crystal, symmetry, case, functional, remark, net spin moment [Bohr magnetons per atom]
InFeB2O6, R-3, -1% uniaxial strain along [11-20], TASK, not the ground state, 0.50